MnFe2Ni [R-3m] was studied in MACE-MPA-0 (machine-learned potential), where its conventional cell volume (hexagonal axes, 12 atoms) equals 134.5 Å³ and its volume per atom equals 11.21 Å³.
Within DFT (r2SCAN), LaRhSi3 [I4mm] is found to have a conventional cell volume of 180.0 Å³ and a number of formula units Z of 2.
Within r²SCAN+U, BaYFe4O7 [C2] is found to have a conventional cell volume (26 atoms) of 358.0 Å³.
Ca4ZrN4 [P-43m] was studied in r²SCANh, where its conventional cell volume (9 atoms) equals 154.1 Å³ and its volume per atom equals 17.12 Å³.
Within hybrid DFT (HSE06), Cs2HAuI6 [I4/mmm] is found to have a conventional cell volume (Z = 2) of 861.1 Å³.
Within hybrid DFT (HSE06), Ca3Mo2O7 [Cmc21] is found to have a conventional cell volume of 602.9 Å³ and a number of atoms in the cell of 48.
Within DFT (r2SCAN), Ca6AlSnO2 [Fm-3m] is found to have a conventional cell volume of 899.3 Å³, a number of formula units Z of 4 and a volume per atom of 22.48 Å³.
Pt3ZnPbSb [Amm2] was studied in SevenNet-l3i5 (machine-learned potential), where its conventional cell volume (Z = 4) equals 495.5 Å³.
Within B3LYP, LuBiO4 [P4/nbm] is found to have a conventional cell volume of 156.5 Å³, a number of formula units Z of 2 and a volume per atom of 13.04 Å³.
PtNi4Cu5 [P4/mmm] was studied in MACE-MPA-0 (machine-learned potential), where its conventional cell volume (Z = 1) equals 119.2 Å³.
Within DFT (r2SCAN), lithium oxide [Pnma] is found to have a conventional cell volume of 90.84 Å³ and a number of atoms in the cell of 12.
Within DFT (r2SCAN), Ni2PdSe3 [P63/mcm] is found to have a conventional cell volume (12 atoms) of 202.1 Å³ and a volume per atom of 16.84 Å³.
Within PBE+U, Sr7MnIr2O12 [R32] is found to have a conventional cell volume (hexagonal axes) of 972.8 Å³ and a number of formula units Z of 3.
Within PET-OMat-S (machine-learned potential), Ru2AgCu3 [Pm] is found to have a conventional cell volume (Z = 1) of 82.53 Å³.
YRu3AlSn [P-6m2] was studied in DFT (PBEsol), where its conventional cell volume equals 107.2 Å³ and its number of formula units Z equals 1.
TaMoSe4 [Pmma] was studied in rVV10, where its conventional cell volume (12 atoms) equals 265.4 Å³.
Within r²SCAN+rVV10, ordered inverse spinel magnesium orthostannate [P4_122] is found to have a conventional cell volume of 320.3 Å³ and a number of atoms in the cell of 28.
Within vdW-DF-C09, Sr2HfRuO6 [C2/m] is found to have a conventional cell volume of 255.7 Å³ and a number of formula units Z of 2.
Cr8O21 [P1] was studied in r²SCAN+U, where its conventional cell volume (29 atoms) equals 407.2 Å³.
Within DFT (r2SCAN), BaTh(BO3)2 [R-3c] is found to have a conventional cell volume (hexagonal axes) of 901.8 Å³, a number of formula units Z of 6 and a volume per atom of 15.03 Å³.
α-MgCl2 [R-3m] was studied in DFT-LDA, where its conventional cell volume (hexagonal axes) equals 186.4 Å³, its number of formula units Z equals 3 and its volume per atom equals 20.71 Å³.
WPt [P4/nmm] was studied in MS-PBEl, where its conventional cell volume (Z = 2) equals 61.15 Å³ and its volume per atom equals 15.29 Å³.
Within Stillinger-Weber (force field), ordered HgSe0.25S0.75 [P-43m] is found to have a conventional cell volume (8 atoms) of 206.7 Å³.
PbHgTe2 [R3m] was studied in MACE-MPA-0+D3(BJ) (machine-learned potential), where its conventional cell volume (hexagonal axes, 12 atoms) equals 434.8 Å³.
Y3GaS6 [R3] was studied in DFT (r2SCAN), where its conventional cell volume (hexagonal axes) equals 703.2 Å³, its number of formula units Z equals 3 and its volume per atom equals 23.44 Å³.
Within DFT (PBE), In2PAs [Pmm2] is found to have a conventional cell volume of 336.0 Å³ and a number of formula units Z of 3.
fluorite zirconia was studied in WC, where its conventional cell volume (Z = 4) equals 129.2 Å³.
Within DFT (PBE), La2HSe2Cl [Ibam] is found to have a conventional cell volume (24 atoms) of 559.2 Å³.
Within PET-OMat-S (machine-learned potential), molybdenum diarsenide [Cmc2_1] is found to have a conventional cell volume of 207.0 Å³ and a number of atoms in the cell of 12.
AlRhH6 [R-3m] was studied in DFT (r2SCAN), where its conventional cell volume (hexagonal axes) equals 160.5 Å³, its number of atoms in the cell equals 24 and its volume per atom equals 6.686 Å³.
Within DFT (r2SCAN), OsBeGe [Fdd2] is found to have a conventional cell volume of 293.5 Å³ and a number of atoms in the cell of 24.
tantalum triselenide [P2_1/m] was studied in r²SCAN+rVV10, where its conventional cell volume (Z = 6) equals 520.1 Å³ and its volume per atom equals 21.67 Å³.